crystal	symmetry	functional	result
Na4Al3Si3O12Cl	P-43n	r2SCAN	volume of the conventional unit cell 696.9 Å³; number of formula units Z 2; volume per atom 15.15 Å³
YPt2Sn2	I4/mmm	r2SCAN	volume of the conventional unit cell (Z = 2) 223.2 Å³; volume per atom 22.32 Å³
YScNb2O8	P2	PBEsol	volume of the conventional unit cell 136.6 Å³; number of atoms in the cell 12
TiSi2C3	P3m1	MS0	volume of the conventional unit cell (Z = 1) 67.78 Å³; volume per atom 11.30 Å³
Co3Cu4	R3m	PBEsol	volume of the conventional unit cell (hexagonal axes, 21 atoms) 229.1 Å³
2H delafossite CuGaO2	-	r2SCAN	volume of the conventional unit cell (8 atoms) 87.76 Å³
Ti3Mo2	R-3m	EAM (force field)	volume of the conventional unit cell (hexagonal axes, Z = 3) 252.1 Å³
Sn5Se4	I4/m	PBEsol	volume of the conventional unit cell 514.3 Å³; number of atoms in the cell 18
EuPtSb	Pnma	r2SCAN	volume of the conventional unit cell (Z = 4) 280.6 Å³
Ba4NdIr3O12	C2/m	r2SCAN	volume of the conventional unit cell (Z = 2) 606.0 Å³; volume per atom 15.15 Å³
LaSnTaO6	Pc	r2SCAN+rVV10	volume of the conventional unit cell (72 atoms) 943.9 Å³
ZnSb4O9	P2/c	HSE06	volume of the conventional unit cell 371.0 Å³; number of formula units Z 2; volume per atom 13.25 Å³